First-principles data

## rhodium (Fm-3m, No. 225)
MS2 results
unit cell volume (4 atoms): 54.20 Å³
volume per atom: 13.55 Å³

## IrCo (Fddd)
r2SCAN results
conventional cell volume: 202.0 Å³
number of formula units Z: 8

## Cu2 Mg1 (Fd-3m, No. 227)
SCAN results
volume of the unit cell (24 atoms): 330.2 Å³
volume per atom: 13.76 Å³

## WMoSi2 (P21/m)
HSE06 results
unit cell volume: 111.2 Å³
number of formula units Z: 2

## Ba(IO3)2 (C2/c)
r2SCAN results
cell volume (Z = 4): 672.5 Å³
volume per atom: 18.68 Å³

## Ba2 Cu1 Ni1 O4 (C2/m, No. 12)
r2SCAN results
conventional cell volume: 254.4 Å³
number of formula units Z: 2

## Cl9 K2 O2 Pr4 (P21/m, No. 11)
r²SCAN+rVV10 results
unit cell volume (34 atoms): 864.6 Å³
volume per atom: 25.43 Å³

## In7PAs4Sb2 (R3m)
GFN1-xTB (tight binding) results
unit cell volume (hexagonal axes): 1243 Å³
number of atoms in the cell: 42

## Al1 Ga1 O3 (R32, No. 155)
PBEsol results
cell volume (hexagonal axes, Z = 6): 274.4 Å³

## Ag3 Cu3 Sn2 (Pmm2, No. 25)
LDA results
volume of the conventional unit cell: 124.9 Å³
number of atoms in the cell: 8

## Cd2 Hg2 S1 Te3 (Pmm2, No. 25)
PET-OMAD-S (machine-learned potential) results
unit cell volume: 255.0 Å³
number of formula units Z: 1
volume per atom: 31.87 Å³

## Ag1 Au1 Cu2 Ga4 O8 (C2/m, No. 12)
r2SCAN results
unit cell volume (32 atoms): 365.8 Å³
volume per atom: 11.43 Å³

## Bi2 Br1 I4 La1 (P21/m, No. 11)
r²SCAN+rVV10 results
volume of the unit cell: 628.0 Å³
number of formula units Z: 2
volume per atom: 39.25 Å³

## theta-tantalum nitride (P-6m2, No. 187)
rVV10 results
volume of the conventional unit cell: 22.33 Å³
number of formula units Z: 1
volume per atom: 11.16 Å³

## Li1 Mg2 Zr1 (Fm-3m, No. 225)
r2SCAN results
unit cell volume (16 atoms): 343.8 Å³

## Ca1 La2 Se6 Zr1 (P21/c, No. 14)
r2SCAN results
cell volume V (Z = 2): 551.0 Å³
volume per atom: 27.55 Å³

## hexagonal lanthanum hydroxide
r2SCAN results
unit cell volume (Z = 2): 142.8 Å³

## PbSnBeSe3 (I4mm)
HSE06 results
unit-cell volume (12 atoms): 308.0 Å³

## Zn2AlBiO6 (R3)
SCAN+rVV10 results
cell volume V (hexagonal axes, Z = 3): 318.3 Å³

## ZrNi2Zn (P63/mmc)
PBEsol results
unit-cell volume: 112.2 Å³
number of atoms in the cell: 8

## Co1 Ga1 Nb1 (P-62m, No. 189)
r2SCAN results
cell volume V: 127.1 Å³
number of formula units Z: 3

## F4 H1 N1 P2 (C2/c, No. 15)
r²SCAN+D4 results
volume of the unit cell (Z = 4): 470.1 Å³

## V2PdAu (P4/mmm)
r²SCAN+SOC results
conventional cell volume: 57.71 Å³
number of formula units Z: 1

## KZnAuSe2 (Cmme)
r²SCAN+D3(BJ) results
unit cell volume: 519.3 Å³
number of atoms in the cell: 20

## CsRbH2 (P4/mmm)
r2SCAN results
unit-cell volume: 101.3 Å³
number of formula units Z: 1
volume per atom: 25.33 Å³

## Mo1 Nb2 V1 (Fm-3m, No. 225)
optB86b-vdW results
unit cell volume (Z = 4): 256.8 Å³

## C3 Cd3 Se1 (P-6m2, No. 187)
PBEsol results
unit cell volume (7 atoms): 112.7 Å³

## L12 LiAl3
PBEsol results
cell volume V: 63.90 Å³
number of formula units Z: 1
volume per atom: 15.98 Å³

## lanthanum phosphide (P63/mmc, No. 194)
PBEsol results
unit cell volume (Z = 2): 109.9 Å³
volume per atom: 27.48 Å³

## Au1 In4 Pd1 Sr2 (Amm2, No. 38)
HSE06 results
unit cell volume: 405.7 Å³
number of atoms in the cell: 16
volume per atom: 25.35 Å³

## Bi1 Ga1 In2 S6 (Cm, No. 8)
HSE06+D3(BJ) results
unit cell volume: 458.7 Å³
number of atoms in the cell: 20

## CaCdVO3Te (P21)
r²SCAN+rVV10 results
unit cell volume: 1226 Å³
number of formula units Z: 10